First-principles data

beta-VAgO₃ in Cm; DFT-r2SCAN; max. EO coefficient rij: 1.84 pm/V; maximum electro-optic figure of merit n³r: 25.2 pm/V; largest electro-optic n³r normalised to the permittivity along the field: 1.53 pm/V
Cu2CdSiS4 in I-42m; DFT-r2SCAN; max. EO coefficient rij: 1.44 pm/V; maximum electro-optic figure of merit n³r: 25.6 pm/V; largest electro-optic n³r normalised to the permittivity along the field: 2.64 pm/V